With r2SCAN+SOC, we obtain for the magnesium mercury cadmium sulfide MgHgCd₂S₄ [I4̄2m, No. 121] an intrinsic carrier concentration at 900 K of 2e+15 cm⁻³.
Calculations on CuPt-ordered GaInP₂ with HSE06+SOC yield an intrinsic carrier concentration at 900 K of 2.3e+15 cm⁻³.
Calculations on AgSbTe2 [R-3m] with r2SCAN+SOC (remark: The undoped crystal's own electrons and holes change the coefficient by 10 μV/K or more up to 10²¹ per cm³ at 300 K, up to 10²¹ at 600 K and up to 10²¹ at 900 K, and the second set's often at heavier doping and lower temperature too. Those values hang on the overlap, and on giving electrons and holes the same relaxation time. r2SCAN can close a real gap. HSE06 gives these bands no gap) yield an intrinsic carrier concentration at 300 K of 5e+20 cm⁻³, an intrinsic carrier concentration at 600 K of 5.6e+20 cm⁻³ and an intrinsic carrier concentration at 900 K of 6.4e+20 cm⁻³.
With HSE06+SOC, we obtain for the silver copper gallium oxide AgCuGa₂O₄ [P6̄m2, No. 187] an intrinsic carrier concentration at 900 K of 7e+15 cm⁻³.
With r2SCAN+SOC, we obtain for the copper gallium aluminum sulfide Cu₂GaAlS₄ [I4̄, No. 82] an intrinsic carrier concentration at 900 K of 1.6e+15 cm⁻³.
Calculations on beta-SnS [Cmcm] with r2SCAN+SOC (remark: The undoped crystal's own electrons and holes change the coefficient by 10 μV/K or more up to 10¹⁸ per cm³ at 600 K and up to 10¹⁹ at 900 K, and the second set's often at heavier doping and lower temperature too. Those values hang on the gap, and on giving electrons and holes the same relaxation time. r2SCAN usually makes a gap too narrow. HSE06 gives these bands a gap of 0.55 eV) yield an intrinsic carrier concentration at 300 K of 1.1e+16 cm⁻³, an intrinsic carrier concentration at 600 K of 7.2e+17 cm⁻³ and an intrinsic carrier concentration at 900 K of 4e+18 cm⁻³.
Calculations on the neodymium telluride NdTe₂ [P4/nmm, No. 129] with r2SCAN+SOC (remark: The undoped crystal's own electrons and holes change the coefficient by 10 μV/K or more up to 10²⁰ per cm³ at 300 K, up to 10²¹ at 600 K and up to 10²¹ at 900 K, and the second set's often at heavier doping and lower temperature too. Those values, of which some even have their sign reversed, hang on the overlap, and on giving electrons and holes the same relaxation time. r2SCAN can close a real gap) yield an intrinsic carrier concentration at 300 K of 2.7e+21 cm⁻³, an intrinsic carrier concentration at 600 K of 2.7e+21 cm⁻³ and an intrinsic carrier concentration at 900 K of 2.7e+21 cm⁻³.
With HSE06+SOC, we obtain for SbAsTeSe2 [R3m] an intrinsic carrier concentration at 300 K of 3.9e+15 cm⁻³, an intrinsic carrier concentration at 600 K of 3.9e+17 cm⁻³ and an intrinsic carrier concentration at 900 K of 3.3e+18 cm⁻³.
With r2SCAN+SOC, we obtain for the magnesium zinc oxide MgZn₇O₈ [Cm, No. 8] an intrinsic carrier concentration at 900 K of 5.9e+15 cm⁻³.
With r2SCAN+SOC, we obtain for BaMoN₂O [C222₁, No. 20] (remark: The undoped crystal's own electrons and holes change the coefficient by 10 μV/K or more up to 10¹⁸ per cm³ at 900 K, and the second set's often at heavier doping and lower temperature too. Those values hang on the gap, and on giving electrons and holes the same relaxation time. r2SCAN usually makes a gap too narrow. HSE06 gives these bands a gap of 1.85 eV) an intrinsic carrier concentration at 600 K of 1.7e+15 cm⁻³ and an intrinsic carrier concentration at 900 K of 2e+17 cm⁻³.
Calculations on the lithium cerium phosphide Li₂CeP₂ [P3̄m1, No. 164] with HSE06+SOC (remark: The electrons are so heavy that they may hop rather than move in bands, which the calculation assumes) yield an intrinsic carrier concentration at 900 K of 2.7e+17 cm⁻³.
With r2SCAN+SOC, we obtain for GeSb2Se4 [R3m] (remark: The undoped crystal's own electrons and holes change the coefficient by 10 μV/K or more up to 10¹⁹ per cm³ at 300 K, up to 10²⁰ at 600 K and up to 10²⁰ at 900 K, and the second set's often at heavier doping and lower temperature too. Those values, of which some even have their sign reversed, hang on the gap, and on giving electrons and holes the same relaxation time. r2SCAN usually makes a gap too narrow. HSE06 gives these bands a gap of 0.08 eV) an intrinsic carrier concentration at 300 K of 3e+18 cm⁻³, an intrinsic carrier concentration at 600 K of 1.5e+19 cm⁻³ and an intrinsic carrier concentration at 900 K of 4.2e+19 cm⁻³.
With r2SCAN+SOC, we obtain for Ag2ZnSiSe4 [I-4] an intrinsic carrier concentration at 900 K of 1.4e+16 cm⁻³.